Computed values

With DSH, we obtain for ScInAl2N4 (P-4m2, tetragonal) ((100)-plane biaxial strain: -1.2%) a calculated lowest direct bandgap of 3.570 eV.